First-principles data

formula; space group; functional; result
ZnMn2O3; Cmc21; r²SCAN; "cell volume V (24 atoms) 301.9 Å³; volume per atom 12.58 Å³"
ZnTi3N4; R3m, #160; r²SCAN; cell volume (hexagonal axes, 24 atoms) 240.5 Å³
MoRuAu; Fmm2; MACE-MPA-0 (machine-learned potential); "volume of the unit cell 190.7 Å³; number of formula units Z 4"
Pt2NiAl3; P4/mmm, #123; PBEsol; unit cell volume (Z = 1) 80.88 Å³
Au3Ag2In2Sb3; C2/m; PBEsol; "volume of the unit cell 458.0 Å³; number of atoms in the cell 20"
In2Ga2P3Sb; Amm2; PET-OMAD-S (machine-learned potential); volume of the conventional unit cell (16 atoms) 395.4 Å³
FePdSb; P4/nmm; r²SCAN; "conventional cell volume 102.5 Å³; number of atoms in the cell 6"
Sr26LuO27; Fm-3m, #225; r2SCAN0; unit-cell volume (216 atoms) 3616 Å³
rock-salt MgTe; -; r2SCANh; "unit-cell volume 210.3 Å³; number of formula units Z 4"
VSbP; P2, #3; r2SCAN+rVV10; unit cell volume (Z = 8) 458.9 Å³
CsO3; P21; r2SCAN+rVV10; unit cell volume (8 atoms) 150.2 Å³
Ti4Nb2V2Re4Hg3; Cmmm, #65; r²SCAN; "unit cell volume 994.8 Å³; number of atoms in the cell 60"